First-principles data

[r²SCAN] AgCl6Rb2Rh (Fm-3m): unit-cell volume = 1012 Å³, number of atoms in the cell = 40, volume per atom = 25.30 Å³
[MACE-MPA-0 (machine-learned potential)] Si2TiZr (Pmc21): volume of the conventional unit cell = 130.9 Å³, number of formula units Z = 2
[GGA-PBEsol] AgCu (P63/mmc): volume of the conventional unit cell = 64.19 Å³, number of formula units Z = 2
[PET-MAD-S 1.6 (machine-learned potential)] luzonite-type In0.25Ga0.75As: unit cell volume = 193.7 Å³, number of atoms in the cell = 8, volume per atom = 24.21 Å³